[PET-OMAD-S (machine-learned potential)] potassium niobate in R-3, No. 148: unit-cell volume (hexagonal axes, 30 atoms) = 451.2 Å³
[r2SCAN+rVV10] Si2As2S in Cc: volume of the conventional unit cell (20 atoms) = 435.0 Å³, volume per atom = 21.75 Å³
[DFT (r2SCAN)] As2GaIn2Sb in Imm2, No. 44: conventional cell volume = 342.5 Å³, number of formula units Z = 2
[DFT-PBE] CoIrRuSi6 in Imm2, No. 44: cell volume = 257.3 Å³, number of atoms in the cell = 18, volume per atom = 14.29 Å³
[rev-vdW-DF2] I3IrTe6 in R-3c, No. 167: volume of the conventional unit cell (hexagonal axes, Z = 6) = 2066 Å³, volume per atom = 34.44 Å³
[DFT-PBE] TaNbC2 in Fd-3m: unit-cell volume = 719.9 Å³, number of formula units Z = 16, volume per atom = 11.25 Å³
[hybrid DFT (HSE06)] beta-AuTi3 in Pm-3n, No. 223: unit cell volume = 130.7 Å³, number of atoms in the cell = 8
[DFT (LDA)] Ag2HgPbSTe3 in Cm, No. 8: conventional cell volume = 486.1 Å³, number of formula units Z = 2
[MACE-MPA-0 (machine-learned potential)] Pb5Se5Te in C2/m, No. 12: conventional cell volume (Z = 2) = 702.8 Å³
[rVV10] thorium oxyselenide in P4/nmm, No. 129: conventional cell volume (Z = 2) = 119.3 Å³, volume per atom = 19.88 Å³
[MACE-MPA-0 (machine-learned potential)] strontium orthosilicate in Fddd, No. 70: volume of the conventional unit cell = 879.3 Å³, number of atoms in the cell = 56
[optB86b-vdW] Au3In2Sn in R32, No. 155: unit cell volume (hexagonal axes) = 406.1 Å³, number of atoms in the cell = 18
[r2SCAN+rVV10] Al2CsNiSi in P4/nmm, No. 129: cell volume V = 211.4 Å³, number of formula units Z = 2
[DFT-PBEsol] GaMg2Pd3 in P-3m1, No. 164: cell volume V = 89.71 Å³, number of atoms in the cell = 6
[r2SCAN+D3(BJ)] Al2Bi2S3Te3 in Pm, No. 6: volume of the unit cell = 267.5 Å³, number of formula units Z = 1
[DFT-PBE] CGePbSn in Pmm2, No. 25: conventional cell volume = 96.35 Å³, number of formula units Z = 1, volume per atom = 24.09 Å³
[PET-OMAD-S (machine-learned potential)] Al4CaCuPtSr in P1, No. 1: cell volume (24 atoms) = 487.4 Å³
[r2SCAN+rVV10] In5S3Sb3 in Pmm2, No. 25: cell volume = 356.5 Å³, number of formula units Z = 1, volume per atom = 32.41 Å³
[DFT (r2SCAN)] AsGa4NSb2 in P3m1, No. 156: unit-cell volume = 182.5 Å³, number of formula units Z = 1
[DFT-PBE] P6Ta5 in P63/mcm, No. 193: unit-cell volume (Z = 2) = 371.9 Å³
[SevenNet-0 (machine-learned potential)] Cu4Zn2Si2S6TeSe in Pm: unit cell volume = 316.1 Å³, number of formula units Z = 1
[DFT (r2SCAN)] Pd6Au5Al in Cmmm: unit cell volume = 382.1 Å³, number of atoms in the cell = 24
[DFT (r2SCAN)] La4RuZn in Cmmm, No. 65: conventional cell volume = 423.6 Å³, number of atoms in the cell = 12
[ωB97X] BeSe2 in Pa-3: unit cell volume = 215.1 Å³, number of formula units Z = 4